Computed values

## trigonal RbNaCrO$_{4}$ [P31c, trigonal]
HSE06 with independent particles, at long wavelengths results
static birefringence Δn (HSE06, IPA): 0.008
static refractive index (HSE06, independent-particle approximation): 1.73